Al2CS (P-4m2), at 600 K
functional: r²SCAN
third-order anharmonic force in classically sampled thermal configurations as a percent of the harmonic force: 21
percentage of the inverse lifetime of heat-carrying phonons due to four-phonon collisions: 10
off-diagonal contribution to lattice thermal conductivity in percent: 0.00

PdTiO4 (I41md), Ni on Ti's site, in equilibrium with the phases into which the crystal would decompose
functional: r2SCAN with HSE06 band edges
remark: further charges may be stable
formation energy (charge 0, Fermi level at VBM): 0.89 eV
formation energy (charge -1, Fermi level at VBM): 2.15 eV
formation energy (charge -2, Fermi level at VBM): 3.57 eV

orthorhombic Pd3Te2(010) on a rock-salt KF(100) substrate
functional: r2SCAN+rVV10
remark: this method failed a lab check: work of separation
interfacial work of separation: 0.35 J/m^2

Mn5Co6Al (Cmmm)
functional: r²SCAN
elastic stiffness constant C44: 161 GPa
elastic stiffness constant C55: 162 GPa
elastic stiffness constant C66: 85.1 GPa

La3Mg2Pt2AuIn (Amm2)
functional: r²SCAN
ħω_p: 3.11 eV
Fermi-surface rms average of v_F: 3.57 ×10⁵ m/s
λ × ρ_0: 19.9 ×10⁻¹⁶ Ω m²
minimum unscreened plasma frequency: 2.24 eV
maximum plasma frequency: 4.19 eV
ρλ product along the best axis: 11.5 ×10⁻¹⁶ Ω m²

Rb2NaZnF6 (Fm-3m)
functional: SevenNet-0 (machine-learned potential)
incompressibility: 37 GPa

Ca3Ag2Zn4 (C2/m)
functional: r²SCAN
unscreened Drude plasma energy: 4.55 eV
smallest principal Drude plasma energy ħω_p: 3.05 eV
lowest plasmon frequency: 9.81 eV
quasi-static Q_LSPR (−ε_1/ε_2) at 633 nm: 1.1
opaque-surface solar absorptance α_sol: 27 %
luminous transmittance T_lum for a 10 nm thin film: 40 %

Ti4Mn4H (I4/mmm), double counting: fixed, bands: r2scan, kelvin: 600
functional: r2SCAN+DMFT at 600 K with a fixed double counting, paramagnetic
DMFT-calculated electronic gap of the paramagnet: 0.0 eV
effective mass enhancement from dynamical mean-field theory: 1.42
DMFT Sommerfeld coefficient C_el/T per formula unit: 24.6 mJ/(mol K²)
DMFT long-time local moment along one axis in the paramagnetic state, maximum over sites: 0.51 μ_B
largest instantaneous local magnetic moment along one axis from DMFT: 1.95 μ_B

ZnCrP2O7 (P-1)
functional: r2SCAN+U
elastic stiffness constant C44: 39.4 GPa
elastic stiffness constant C55: 62.5 GPa
elastic stiffness constant C66: 73.3 GPa
elastic stiffness constant C14: -0.6 GPa
elastic stiffness constant C15: 34.9 GPa
elastic stiffness constant C16: -8.6 GPa

CaF2-type platinum dialuminide, -1.2% [001] uniaxial strain
functional: GGA-PBEsol
D(E) averaged from about 0.2 eV below to about 0.2 eV above E_F: 0.393 states/eV per atom
⟨v_F⟩: 9.914 10⁵ m/s
strain energy E_s: 0.734 meV per atom
axial stress under uniaxial loading (tensile positive): -1.165 GPa

ScGaAlN3 (Imm2)
functional: GGA-PBEsol
transverse acoustic velocity v_T in polycrystalline form: 5.143 km/s
Debye temperature from elastic wave velocities: 796.8 K

YCuOSe (P4/nmm)
functional: Boltzmann equation in r2SCAN
mean relative spectral width of the phonon modes at 300 K from Boltzmann transport theory at the r²SCAN level: 13.05 %

Ag2BeSiSe4 (I-4)
functional: r²SCAN
Froehlich coupling parameter of the electron polaron: 0.366
electron polaron binding energy E_p: 11 meV
polaronic electron mass: 0.19 m_e
effective LO phonon energy ħω_LO: 31 meV

amorphous La2O3-WO3-Nb2O5 (33.8 mol% La2O3 and 20 mol% Nb2O5, balance WO3)
functional: r2SCAN+rVV10
remark: a learned potential made the glass
density ρ: 5.882 g cm⁻³
modulus of elasticity: 55.577 GPa
average cation coordination number: 6.277
mean bond length ⟨d⟩: 2.216 Å
formation energy E_f: -3.068 eV/atom

SrLaMgTaO6 (Pc), Li atom occupying a Mg lattice site
functional: r2SCAN with HSE06 band edges
remark: further charges may be stable
number of singly occupied orbitals in the +2 charge state: 1
number of singly occupied orbitals in the 0 charge state: 1
number of singly occupied orbitals in the -1 charge state: 0.00

BaMg3In9 (C2/m)
functional: r²SCAN
ħω_p: 5.62 eV
Fermi-surface rms average of v_F: 8.95 ×10⁵ m/s
λ × ρ_0: 14.7 ×10⁻¹⁶ Ω m²
minimum unscreened plasma frequency: 5.21 eV
maximum plasma frequency: 6.04 eV
ρλ product along the best axis: 13.4 ×10⁻¹⁶ Ω m²